## Y3Nb on amorphous HfO2
r2SCAN with HSE06 band edges results
remark: a learned potential made the glass; doubtful
Schottky barrier to the valence band: 4.674 eV

## amorphous Nb0.8Sn0.2O1.75N0.44 on 4H-SiC
r2SCAN with hybrid band edges results
remark: a learned potential made the glass
valence band offset E$_{v}$(4H-SiC) − E$_{v}$(Nb$_{0.8}$Sn$_{0.2}$O$_{1.75}$N$_{0.44}$): 1.356 eV

## amorphous HfO$_{2}$ with a Sc$_{3}$Ir overlayer
r2SCAN with HSE06 band edges results
remark: a learned potential made the glass; doubtful
Schottky barrier to the valence band: 4.49 eV

## amorphous Al$_{2}$O$_{3}$ with a Mg$_{3}$In overlayer
r2SCAN with HSE06 band edges results
remark: a learned potential made the glass; doubtful
Schottky barrier to the valence band: 4.859 eV

## amorphous ZrO$_{2}$ with a largely disordered PtSc overlayer, with 4.5 O/nm² at the interface
r2SCAN with HSE06 band edges results
remark: a learned potential made the glass; doubtful
Schottky barrier to the valence band: 4.189 eV

## crystalline IrPt on amorphous ZrO2 with 4.5 O/nm² between them
r2SCAN with HSE06 band edges results
remark: a learned potential made the glass; doubtful
Schottky barrier to the valence band: 2.177 eV

## amorphous Al$_{2}$O$_{3}$ with an In overlayer
r2SCAN with HSE06 band edges results
remark: a learned potential made the glass; doubtful
Schottky barrier to the valence band: 4.50 eV

## amorphous HfSiO$_{4}$ with a crystalline Nb$_{3}$TiN$_{4}$ overlayer
r2SCAN with HSE06 band edges results
remark: a learned potential made the glass; doubtful
Schottky barrier to the valence band: 4.677 eV

## monolayer PbI2 on NbSe2
r2SCAN+rVV10 with HSE06 band edges results
remark: this method failed a lab check: a barrier's change between two contacts, against spectra
Schottky barrier to the valence band: 1.102 eV

## amorphous HfSiO$_{4}$ with a crystalline Hf$_{3}$NbN$_{4}$ overlayer
r2SCAN with HSE06 band edges results
remark: a learned potential made the glass; doubtful
Schottky barrier to the valence band: 3.878 eV

## Pb3Tc on amorphous Al2O3
r2SCAN with HSE06 band edges results
remark: a learned potential made the glass; doubtful
Schottky barrier to the valence band: 4.256 eV

## single-layer PbI$_{2}$ in contact with NbS$_{2}$
r2SCAN+rVV10 with HSE06 band edges results
remark: this method failed a lab check: a barrier's change between two contacts, against spectra
Schottky barrier to the valence band: 0.675 eV